Ir2 Nb3 Pt6 W1 (C2) by DFT-r2SCAN → volume of the unit cell 373.0 Å³, number of formula units Z 2